DFT results

## K3Ce2HgS6 in C2/m
r2SCAN+rVV10 results
cell volume V: 640.6 Å³
number of atoms in the cell: 24

## PbBi$_2$TiO$_6$ in R3
AM05 results
cell volume V (hexagonal axes): 453.0 Å³
number of formula units Z: 3

## NbP (niobium monophosphide) in I4$_1$md
PET-OMAD-S (machine-learned potential) results
unit cell volume: 124.6 Å³
number of formula units Z: 4

## LiMg2GaTe4 in I-42m
r2SCAN+rVV10 results
cell volume V (16 atoms): 505.4 Å³

## MgLaIrGe2 in C2
r2SCAN results
cell volume V (30 atoms): 601.0 Å³
volume per atom: 20.03 Å³

## ZrS$_2$ (zirconium disulphide) in P2$_1$/c
GFN1-xTB (tight binding) results
unit cell volume: 253.1 Å³
number of formula units Z: 4

## FePb in P6/mmm
PBEsol results
unit-cell volume (6 atoms): 114.7 Å³

## magnesium aluminium oxide spinel
LDA results
unit cell volume: 516.3 Å³
number of atoms in the cell: 56

## TiCoNi$_2$Al$_2$ in P3m1
WC results
cell volume (Z = 1): 72.64 Å³

## RbNa$_5$Be$_8$O$_{11}$ in P$\bar{1}$
r2SCAN results
cell volume V: 537.0 Å³
number of formula units Z: 2

## YTi$_2$Al$_5$ in I4/mmm
r2SCAN results
volume of the unit cell: 282.7 Å³
number of formula units Z: 2

## W$_3$Se$_5$Te in Cm
GFN1-xTB (tight binding) results
remark: doubtful: it relaxed to a cell whose proportions differ from the given one's by over 8%
unit-cell volume (18 atoms): 338.7 Å³

## NaLi7F8 in Fm-3m
HSE06 results
cell volume V: 555.5 Å³
number of formula units Z: 4

## CrNi$_{15}$Ge$_4$ in P4/mmm
r2SCAN results
cell volume: 220.0 Å³
number of atoms in the cell: 20

## NiGeF$_4$ in C2/c
PBEsol results
conventional cell volume (Z = 4): 299.4 Å³

## Sb$_2$Se$_2$Te in R$\bar{3}$m
HSE06+D3(BJ) results
conventional cell volume (hexagonal axes): 402.5 Å³
number of atoms in the cell: 15
volume per atom: 26.83 Å³